{"formula": "trigonal W2VSe4Te2", "sg": "P3m1", "xc": "r2SCAN meta-GGA", "net moment [μB/atom]": 0.11}